Crystal, Symmetry, Method, Result
GaVPt2, "P4/mmm, No. 123", r²SCAN, abs(m_spin) on V (SOC) 1.76 Bohr magnetons
MoUNa2O6, "P21/c, No. 14", r2SCAN+U, abs(m_spin) on U (SOC) 0.17 Bohr magnetons; abs(m_spin) on Mo (SOC) 1.05 Bohr magnetons; total spin magnetic moment with spin-orbit coupling 1.98 μB per formula unit
ULuBa2O6, "I4/m, No. 87", r2SCAN+U, abs(m_spin) on U (SOC) 0.84 Bohr magnetons
V3TeCl7, "P3m1, No. 156", r2SCAN+U+rVV10, abs(m_spin) on V (SOC) 1.82 Bohr magnetons